DFT results

MgZn3Se4 [I-42m] | Boltzmann equation in r²SCAN+rVV10 | fraction of the phonon thermal conductivity carried by interband tunneling at room temperature (r2SCAN BTE): 1.02 % | r2SCAN Boltzmann-transport lattice thermal conductivity anisotropy (highest/lowest direction) at room temperature: 1.01 | lowest principal lattice thermal conductivity at room temperature from the phonon Boltzmann equation with r2SCAN force constants: 13.00 W m⁻¹ K⁻¹ | mean relative phonon linewidth at room temperature (dispersion-corrected r2SCAN): 0.9 % | average κL at room temperature (BTE, r2SCAN): 13.06 W m⁻¹ K⁻¹
SnIn4Se8 [No. 160] | Boltzmann equation in r²SCAN+rVV10 | fraction of the phonon thermal conductivity carried by interband tunneling at room temperature (r2SCAN BTE): 10.12 % | r2SCAN Boltzmann-transport lattice thermal conductivity anisotropy (highest/lowest direction) at room temperature: 1.09 | lowest principal lattice thermal conductivity at room temperature from the phonon Boltzmann equation with r2SCAN force constants: 1.63 W m⁻¹ K⁻¹ | mean phonon Γ/ω at room temperature (r2SCAN BTE): 3.40 % | average κL at room temperature (BTE, r2SCAN): 1.68 W m⁻¹ K⁻¹ | mean phonon thermal conductivity κph at room temperature and 20 nm grain size calculated using r2SCAN with van der Waals corrections: 0.676 W m⁻¹ K⁻¹
TiMnCa2O6 [No. 14] | Boltzmann equation in r²SCAN | fraction of the phonon thermal conductivity carried by interband tunneling at room temperature (r2SCAN BTE): 13.58 % | mean phonon Γ/ω at room temperature (r2SCAN BTE): 2.11 %
AlGaN2 [No. 156] | Boltzmann equation in r²SCAN | fraction of the phonon thermal conductivity carried by interband tunneling at room temperature (r2SCAN BTE): 0.03 % | r2SCAN Boltzmann-transport lattice thermal conductivity anisotropy (highest/lowest direction) at room temperature: 1.61 | lowest principal lattice thermal conductivity at room temperature from the phonon Boltzmann equation with r2SCAN force constants: 132.65 W m⁻¹ K⁻¹ | mean phonon Γ/ω at room temperature (r2SCAN BTE): 0.31 % | average κL at room temperature (BTE, r2SCAN): 186.33 W m⁻¹ K⁻¹